compound; space group; method; result
GaHfSbO6; P321; r2SCAN+rVV10; volume of the unit cell (27 atoms) 297.3 Å³
CrPt12Zn3; P4/mmm; PET-OMat-S (machine-learned potential); volume of the unit cell (16 atoms) 240.4 Å³
AuF; P6_3/mmc; r2SCAN; volume of the unit cell (Z = 2) 55.56 Å³
Li2SOH2; Pmn21; r2SCAN; volume of the unit cell (Z = 2) 131.3 Å³
CuAu-type NbIr; -; PBEsol; volume of the unit cell (Z = 1) 31.09 Å³
Ti2RhIr; Cmcm; r2SCAN; "volume of the unit cell 244.0 Å³; number of formula units Z 4; volume per atom 15.25 Å³"
InScAsCl; R3m; r2SCAN+rVV10; volume of the unit cell (hexagonal axes, Z = 3) 349.2 Å³
Cd4O3Se; I-42m; r2SCAN; "volume of the unit cell (Z = 2) 298.1 Å³; volume per atom 18.63 Å³"